We ran r²SCAN on rutile magnesium fluoride [P42/mnm, no. 136] and found that its volume of the unit cell is 65.10 Å³ and its number of formula units Z is 2.